Computed values

r2SCAN predicts that intermetallic Cu3Au7 [C2/m] has a distance to the convex hull of 19 meV atom⁻¹, an E_coh of 3.59 eV per atom, a DOS at EF of 0.27 per eV per atom, a bare electronic specific heat coefficient γ of 6.5 mJ/(mol K²), a ρ_calc of 16.46 g/cc and a formation energy with SOC of -0.035 eV per atom.
PBEsol predicts that intermetallic TaSn [P213] has a minimum optical phonon frequency ω_min at the Γ point (imaginary modes negative) of 72.89 cm⁻¹, an average linear CTE at 300 K of 8.366 ppm/°C, an overall Grueneisen parameter (T = 300 K) of 1.929, a constant-pressure heat capacity (Cp) at 300 K of 49.22 J/(mol K) and an entropy S at T = 298.15 K of 77.00 J/(mol K).
r2SCAN+rVV10 gives chloromagnesite (magnesium dichloride) (MgCl2) an entropy of lattice vibrations at 50 K of 6.6 J/(mol K), an entropy of lattice vibrations at 100 K of 24.9 J/(mol K), an entropy of lattice vibrations at 200 K of 60.6 J/(mol K), an entropy of lattice vibrations at 298 K of 86.7 J/(mol K), an entropy of lattice vibrations at 600 K of 136.5 J/(mol K) and an entropy of lattice vibrations at 1000 K of 174.0 J/(mol K). In the lab, MgCl2 (R-3m) shows a standard entropy of 90 J/(mol K) (trigonal).
r2SCAN gives the zirconium titanium tin silicide Zr3Ti3Sn2Si [P-62m] a distance to the convex hull of 0.0 meV atom⁻¹, an E_coh of 5.38 eV per atom, a DOS at EF of 0.53 per eV per atom, a bare electronic specific heat coefficient γ of 11.34 mJ/(mol K²), a ρ_calc of 6.36 g/cc and a formation energy with SOC of -0.675 eV per atom.
r2SCAN predicts that the yttrium ruthenium boride YRu4B4 [P42/n] has a distance to the convex hull of 7 meV atom⁻¹, an E_coh of 6.53 eV per atom, a DOS at EF of 0.78 per eV per atom, a bare electronic specific heat coefficient γ of 16.47 mJ/(mol K²) and a ρ_calc of 8.06 g/cc.
r2SCAN gives intermetallic Ti2VNi9 [P4/mmm] a distance to the convex hull of 40 meV atom⁻¹, an E_coh of 5.00 eV per atom, a DOS at EF of 0.33 per eV per atom, a bare electronic specific heat coefficient γ of 9.4 mJ/(mol K²) and a ρ_calc of 8.28 g/cc.
r2SCAN predicts that intermetallic ScRhAuZn [F-43m] has a distance to the convex hull of 116 meV atom⁻¹, an E_coh of 4.25 eV per atom, a DOS at EF of 0.55 per eV per atom, a bare electronic specific heat coefficient γ of 5.20 mJ/(mol K²), a ρ_calc of 10.64 g/cc and a formation energy with SOC of -0.673 eV per atom.
r2SCAN+rVV10 gives Hf-Lu-O glass (cation ratio Hf:Lu = 87:13) (remark: a learned potential made the glass) a vibrational entropy S_vib at 300 K of 2.51 k_B per atom and a ZPE of 66.3 meV atom⁻¹.
r2SCAN gives intermetallic ScNiRhSn [F-43m] a distance to the convex hull of 52 meV atom⁻¹, an E_coh of 5.04 eV per atom, a DOS at EF of 0.49 per eV per atom, a bare electronic specific heat coefficient γ of 4.64 mJ/(mol K²), a ρ_calc of 8.53 g/cc and a formation energy with SOC of -0.691 eV per atom.
r2SCAN gives intermetallic Sc3Ni8Bi [P3m1] a distance to the convex hull of 105 meV atom⁻¹, an E_coh of 4.64 eV per atom, a DOS at EF of 0.65 per eV per atom, a bare electronic specific heat coefficient γ of 18.5 mJ/(mol K²), a ρ_calc of 8.17 g/cc and a formation energy with SOC of -0.328 eV per atom.
PBEsol+DMFT predicts that CaRu2GeP [Fmm2] has a coefficient of the T-linear term in the electronic heat capacity of 6.925 mJ/(mol K²).
PBEsol+DMFT gives WNi3 [Pm-3m] a coefficient of the T-linear term in the electronic heat capacity of 29.892 mJ/(mol K²).
r2SCAN gives SmCrB4 [Pbam] a distance to the convex hull of 0.0 meV atom⁻¹, a DOS at EF of 0.05 per eV per atom, a bare electronic specific heat coefficient γ of 0.72 mJ/(mol K²), a ρ_calc of 6.64 g/cc and a total mag. moment w/o 4f contribution of 0.00 μB per formula unit.
r2SCAN gives intermetallic ScHfCo2 [Fm-3m] a distance to the convex hull of 7 meV atom⁻¹, an E_coh of 5.34 eV per atom, a DOS at EF of 0.36 per eV per atom, a bare electronic specific heat coefficient γ of 3.44 mJ/(mol K²), a ρ_calc of 9.08 g/cc and a formation energy with SOC of -0.385 eV per atom.
PBEsol+DMFT predicts that intermetallic NiAg2Cu4 [R3m] has a coefficient of the T-linear term in the electronic heat capacity of 10.850 mJ/(mol K²).
PBEsol+DMFT gives TiPt2Al [P4/mmm] a coefficient of the T-linear term in the electronic heat capacity of 8.640 mJ/(mol K²).